First-principles data

Fe4O5 [Cmcm] | PBE+D3 (remark: D3 may have made this false; in its own antiferromagnetic order) | net moment: 0.00 μB/atom
hexagonal AlNiGd$_{3}$S$_{7}$ [P6$_{3}$, No. 173] | DFT (r2SCAN) | net moment: 0.00 μB/atom